At the r2SCAN with HSE06 band edges level, a W_{i} center in N3 W1 Y1 in C2/c, no. 15 (under the most favorable growth conditions for the defect) (remark: further charges may be stable) shows a formation energy at the VBM for charge state +6 of -5.36 eV, a formation energy at the VBM for charge state +5 of -4.47 eV, a formation energy at the VBM for charge state +4 of -3.68 eV, a formation energy at the VBM for charge state +3 of -2.59 eV, a formation energy at the VBM for charge state +2 of -0.78 eV and a formation energy at the VBM for charge state +1 of 1.09 eV.

According to r2SCAN with HSE06 band edges, an Ir_{Ga} center in Bi1 Ga1 Ir2 S6 in P2_1/m, no. 11 (under the most favorable growth conditions for the defect) (remark: further charges may be stable) has a formation energy at the VBM for charge state +1 of 1.49 eV, a formation energy at the VBM for charge state 0 of 1.87 eV, a formation energy at the VBM for charge state -1 of 3.35 eV, a formation energy at the VBM for charge state -2 of 4.40 eV, a formation energy at the VBM for charge state -3 of 5.73 eV and a formation energy at the VBM for charge state -4 of 7.21 eV.

At the r2SCAN with HSE06 band edges level, a C_{P} center in ordered In0.75Ga0.25P in P-43m, no. 215 (under the most favorable growth conditions for the defect) shows a formation energy at the VBM for charge state 0 of 2.96 eV and a formation energy at the VBM for charge state -1 of 3.02 eV.

At the r2SCAN with HSE06 band edges level, a Va_{O} center in F1 O5 Se1 Sr1 V1 in Pbca, no. 61 (Wyckoff 8c, x = 0.13, y = 0.61, z = 0.39, in the chemical potential limit that most favors the defect) (remark: further charges may be stable) shows a formation energy at the VBM for charge state +2 of -3.18 eV, a formation energy at the VBM for charge state +1 of -1.07 eV and a formation energy at the VBM for charge state 0 of 1.36 eV.

According to r2SCAN with HSE06 band edges, Cd vacancy in Cd5OS4 in I-4m2 (site 4e at 0 0 0.22, in the growth that favours it most) (remark: further charges may be stable) has a formation energy at the VBM for charge state +4 of -0.71 eV, a formation energy at the VBM for charge state +3 of -0.04 eV, a formation energy at the VBM for charge state +2 of 0.82 eV, a formation energy at the VBM for charge state +1 of 2.38 eV and a formation energy at the VBM for charge state 0 of 3.16 eV.

According to r2SCAN+rVV10 with HSE06 band edges, a N_{Se} center in Mg3 Se1 Te2 in Cc, no. 9 (under the most favorable growth conditions for the defect) (remark: further charges may be stable) has a formation energy at the VBM for charge state 0 of 2.10 eV and a formation energy at the VBM for charge state -1 of 2.77 eV.

At the r2SCAN with HSE06 band edges level, a H_{i} center in S5 Th2 in Pbcn, no. 60 (under the most favorable growth conditions for the defect) shows a formation energy at the VBM for charge state +1 of 0.22 eV, a formation energy at the VBM for charge state 0 of 2.60 eV and a formation energy at the VBM for charge state -1 of 4.01 eV.

At the r2SCAN+rVV10 with HSE06 band edges level, a N_{Te} center in Bi1 In1 S2 Te1 in P2_1/m, no. 11 (under the most favorable growth conditions for the defect) shows a formation energy at the VBM for charge state +1 of 2.98 eV and a formation energy at the VBM for charge state -1 of 3.87 eV.

At the r2SCAN+rVV10 with HSE06 band edges level, a Te_{Br} center in Br3 In1 K1 in P-3, no. 147 (Wyckoff position 6g (0.09, 0.39, 0.12), chemical potential limit giving the lowest defect formation energy) shows a formation energy at the VBM for charge state +1 of -0.18 eV, a formation energy at the VBM for charge state 0 of 1.06 eV and a formation energy at the VBM for charge state -1 of 3.06 eV.

At the r2SCAN+rVV10 with HSE06 band edges level, a Nb_{V} center in Cu6 Nb1 Te8 V1 in P-42m, no. 111 (under the most favorable growth conditions for the defect) shows a formation energy at the VBM for charge state 0 of 0.01 eV.

According to r2SCAN+rVV10 with HSE06 band edges, a Vac_{In} center in WZ InAs (under the most favorable growth conditions for the defect) has a formation energy at the VBM for charge state +1 of 2.19 eV, a formation energy at the VBM for charge state 0 of 2.65 eV and a formation energy at the VBM for charge state -3 of 4.21 eV.

At the r2SCAN with HSE06 band edges level, a Cr_{Zn} center in Be2 S3 Zn1 in Fdd2, no. 43 (under the most favorable growth conditions for the defect) shows a formation energy at the VBM for charge state +2 of -0.53 eV, a formation energy at the VBM for charge state +1 of -0.24 eV, a formation energy at the VBM for charge state 0 of 1.04 eV and a formation energy at the VBM for charge state -1 of 3.79 eV.

According to r2SCAN+rVV10 with HSE06 band edges, Y on Cd's site in CdInAsS in R3m (in the growth that favours it most) has a formation energy at the VBM for charge state +1 of 0.58 eV and a formation energy at the VBM for charge state 0 of 1.49 eV.

At the r2SCAN+rVV10 with HSE06 band edges level, a Te_{Se} center in ordered CdTe0.25Se0.75 in R3m, no. 160 (under growth conditions most conducive to the defect, on the 3a site at (0, 0, 0.06)) shows a formation energy at the VBM for charge state 0 of 0.02 eV.

According to r2SCAN+rVV10 with HSE06 band edges, Sr on Ag's site in AgGaSiSe4 in I-4 (in the growth that favours it most) has a formation energy at the VBM for charge state +1 of 0.51 eV and a formation energy at the VBM for charge state -1 of 4.55 eV.

At the r2SCAN with HSE06 band edges level, Te on Zn's site in Zn3TeS2 in Cc (site 4a at 0.04 0.4 0.03, in the growth that favours it most) shows a formation energy at the VBM for charge state +2 of 1.02 eV, a formation energy at the VBM for charge state +1 of 1.50 eV, a formation energy at the VBM for charge state 0 of 2.55 eV, a formation energy at the VBM for charge state -1 of 4.21 eV and a formation energy at the VBM for charge state -2 of 6.13 eV.

At the r2SCAN with HSE06 band edges level, Mg on Sc's site in CaSc2S4 in Pnma (site 4c at 0.06 0.25 0.39, in the growth that favours it most) (remark: further charges may be stable) shows a formation energy at the VBM for charge state +1 of 1.08 eV and a formation energy at the VBM for charge state -1 of 1.34 eV.

According to r2SCAN with HSE06 band edges, Ce on Cu's site in Cu2TiSe3 in C2/m (site 4i at 0.04 0 0.16, in the growth that favours it most) (remark: further charges may be stable) has a formation energy at the VBM for charge state +3 of 0.91 eV and a formation energy at the VBM for charge state +2 of 0.83 eV.

According to r2SCAN with HSE06 band edges, a Vac_{O} center in cubic perovskite SrSiO3 (under the most favorable growth conditions for the defect) (remark: further charges may be stable) has a formation energy at the VBM for charge state +2 of -5.16 eV, a formation energy at the VBM for charge state +1 of -1.83 eV and a formation energy at the VBM for charge state 0 of 1.75 eV.

According to r2SCAN with HSE06 band edges, a Sn_{Bi} center in Bi6 O20 P4 Sr1 in P-1, no. 2 (most favourable growth environment for this defect, position 2i, (x, y, z) = (0.19, 0.7, 0.67)) (remark: further charges may be stable) has a formation energy at the VBM for charge state +1 of -1.05 eV, a formation energy at the VBM for charge state 0 of 1.37 eV and a formation energy at the VBM for charge state -1 of 3.67 eV.

According to r2SCAN with HSE06 band edges, a Sn_{As} center in As4 Ca3 Ge2 in P2_1/c, no. 14 (Wyckoff site 4e at 0.49, 0.2, 0.77, growth conditions giving the lowest defect formation energy) has a formation energy at the VBM for charge state +1 of 1.24 eV, a formation energy at the VBM for charge state 0 of 1.11 eV and a formation energy at the VBM for charge state -1 of 1.60 eV.

At the r2SCAN+rVV10 with HSE06 band edges level, interstitial H in rock-salt PbTe in Fm-3m (in the growth that favours it most) shows a formation energy at the VBM for charge state +1 of 1.25 eV, a formation energy at the VBM for charge state 0 of 2.37 eV and a formation energy at the VBM for charge state -1 of 2.72 eV.

According to r2SCAN with HSE06 band edges, a H_{i} center in B4 Ba1 Bi2 O10 in P2_1/c, no. 14 (under the most favorable growth conditions for the defect) has a formation energy at the VBM for charge state +1 of -1.35 eV, a formation energy at the VBM for charge state 0 of 2.41 eV and a formation energy at the VBM for charge state -1 of 4.88 eV.

According to r2SCAN+rVV10 with HSE06 band edges, Mg vacancy in Mg2In2Se5 in P-3m1 (in the growth that favours it most) has a formation energy at the VBM for charge state +4 of 0.31 eV, a formation energy at the VBM for charge state +3 of 0.37 eV, a formation energy at the VBM for charge state +2 of 0.72 eV, a formation energy at the VBM for charge state +1 of 2.03 eV, a formation energy at the VBM for charge state 0 of 1.77 eV and a formation energy at the VBM for charge state -1 of 2.46 eV.